Computed values

formula, symmetry, functional, shear modulus [GPa], Young's modulus [GPa]
cubic YAg3O4, Pm-3n, r2SCAN, 13, 36